Calculated properties

Task: estimate the r²SCAN result for IrNi2Zn3 [P-3m1, #164].
Answer: ΔE_hull 9 meV atom⁻¹, cohesive energy (E_coh) 3.72 eV/atom, N(E_F) 0.21 per eV per atom, band value of the electronic specific heat coefficient 2.94 mJ/(mol K²), crystallographic density D_x 11.35 g/cm³ and formation energy with SOC -0.241 eV/atom

Task: estimate the r²SCAN result for O2Si [P21/c, #14].
Answer: Cv (T = 50 K) 6.9 J/(mol K), Cv (T = 100 K) 16.2 J/(mol K), Cv (T = 200 K) 32.7 J/(mol K), Cv (T = 298 K) 44.1 J/(mol K), Cv (T = 600 K) 62.1 J/(mol K) and Cv (T = 1000 K) 69.6 J/(mol K)
Experiment gives O2Si (phase not stated) a heat capacity of 43.8 J/(mol K) (300 K).